Calculated properties

## Ga4GeSe4 (space group I-4)
r2SCANh results
formation energy per atom: -0.62 eV/atom

## Cl3Re (space group R-3m)
rVV10 results
formation energy per atom: -0.85 eV/atom
measured: formation enthalpy -263.59 kJ/mol (298 K)

## CsGaSe3Sr (space group Cmcm)
r2SCAN+rVV10 results
formation energy per atom: -1.51 eV/atom

## FeLi2O4 (space group Cmcm)
PBEsol results
remark: not the ground state
formation energy per atom: -1.46 eV/atom